Calculated properties

- K3PbCe2S6 (C2/m): r²SCAN+rVV10 conventional cell volume (Z = 2) 659.3 Å³
- C₃₂H₂₆N₂O₄ (P1̄): PBEsol+D3(BJ) unit-cell volume 526.9 Å³, number of atoms in the cell 64
- rock-salt CdS (Fm3̄m): r²SCAN+rVV10 volume of the conventional unit cell 160.0 Å³, number of formula units Z 4
- Sr₃MgRe₂N₆ (P3̄m1): r²SCAN unit cell volume 207.8 Å³, number of formula units Z 1
- ZrSi (Cmmm): r²SCAN unit cell volume (4 atoms) 73.14 Å³
- Ti₇VO₁₆ (Immm): r²SCANh volume of the conventional unit cell (48 atoms) 491.0 Å³
- ordered Zr₀.₂₅Ti₀.₇₅Se₂ (P4̄m2): GFN1-xTB (tight binding) unit cell volume (12 atoms) 275.7 Å³
- Rb₂NaUCl₈ (P2/m): r²SCAN+U cell volume (12 atoms) 444.6 Å³
- Zn₃Ge (P6₃/mmc): r²SCAN volume of the unit cell 127.7 Å³, number of formula units Z 2
- TiO₂ (P3₁21): rigid-ion Morse (force field) unit cell volume (9 atoms) 172.6 Å³
- CsTb(CO3)2 (C2/c): r²SCAN unit cell volume (Z = 4) 572.8 Å³, volume per atom 14.32 Å³
- Ti₂ScN (R3m): optPBE-vdW conventional cell volume (hexagonal axes, Z = 3) 182.7 Å³
- La₂OsIrSi₄ (Amm2): SevenNet-0 (machine-learned potential) cell volume 306.4 Å³, number of formula units Z 2, volume per atom 19.15 Å³
- HgBiAs (R3m): r²SCAN+rVV10 volume of the conventional unit cell (hexagonal axes) 264.9 Å³, number of atoms in the cell 9, volume per atom 29.43 Å³
- ZrHf₂C₂Si (P3m1): GGA-PBEsol cell volume 86.59 Å³, number of atoms in the cell 6, volume per atom 14.43 Å³
- Ti₃Ta₃Ru₄Cu₂ (P3̄m1): PET-OMAD-S (machine-learned potential) unit cell volume (Z = 1) 176.2 Å³
- Ti2RhC (P63/mmc): r²SCAN+SOC unit cell volume (8 atoms) 101.2 Å³
- NiAu2InSn (P3m1): GGA-PBE volume of the unit cell 103.1 Å³, number of formula units Z 1
- SiP₂ (Pnnm): r²SCAN+rVV10 unit cell volume 95.76 Å³, number of formula units Z 2
- ScCoPtGa (F4̄3m): PET-OMat-S (machine-learned potential) cell volume V (Z = 4) 241.4 Å³, volume per atom 15.09 Å³
- HfSnO4 (I-4m2): PET-OMAD-S (machine-learned potential) volume of the conventional unit cell 166.3 Å³, number of atoms in the cell 12
- HfNb₂MoS₂ (P4mm): MS2 volume of the unit cell (Z = 1) 104.9 Å³, volume per atom 17.49 Å³
- Cs₂SnI₃Br₃ (Pmn2₁): r²SCAN+rVV10 unit-cell volume 709.9 Å³, number of atoms in the cell 18
- Pb₃SeTe₂ (Immm): DFT-LDA volume of the conventional unit cell (Z = 2) 374.7 Å³, volume per atom 31.22 Å³